DFT results

ZnBeSi2N4 in Pc, monoclinic
functional: HSEsol
magnetic moment per formula unit: 0.00 μB

potassium sodium selenide KNaSe in Pnma, orthorhombic
functional: DFT-HSE06
total spin moment: 0.00 μB per formula unit

CaBe8C3N2 in P-3m1, trigonal
functional: DFT-r2SCAN
total spin moment per formula unit: 0.00 μB

intermetallic FeRu2Al in R-3m, rhombohedral
functional: DFT-PBEsol
magnetic moment: 0.00 μB per formula unit

intermetallic Ni2Cu3Pt3Al2 in Pm, monoclinic
functional: DFT (LDA)
remark: another spin order may be lower
net magnetic moment: 0.62 μB/formula unit

MoCoAs2 in P63/mmc
functional: DFT-r2SCAN
magnetic moment: 0.00 μB/formula unit

Cs2CoU3O12 in R-3m
functional: r²SCAN+U
net moment: 0.00 μB/formula unit

FeRh3Al4 in P4/mmm
functional: DFT-r2SCAN
remark: the magnetic order is undecided
net magnetic moment: 0.52 μB/formula unit

indium iron titanium oxide InFeTiO5 in P-1, triclinic
functional: PBE+U
magnetic moment: 0.00 μB per formula unit

Mg2Ir3Sb in P-3m1
functional: DFT-r2SCAN
magnetic moment: 0.00 μB per formula unit

intermetallic La3Fe2Co6Ni in R-3m, rhombohedral
functional: DFT-r2SCAN
remark: another spin order may be lower
magnetic moment: 11.74 μB/formula unit

ThZr7O8Se8 in R3
functional: r²SCANh
total magnetic moment per formula unit: 0.00 μB